Compound  Symmetry  Theory  Result
trigonal Cd2SeTe  P3m1  RPBE  unit cell volume (8 atoms) 272.7 Å³
rhombohedral SrSiSb  R3  GGA-PBEsol  volume of the conventional unit cell (hexagonal axes) 1047 Å³; number of atoms in the cell 36
rhombohedral Mg3InP3  R3m  HSE  cell volume (hexagonal axes) 483.6 Å³; number of formula units Z 3
tetragonal BaRh2GeAs  I4mm  r²SCAN  unit cell volume (Z = 2) 216.4 Å³; volume per atom 21.64 Å³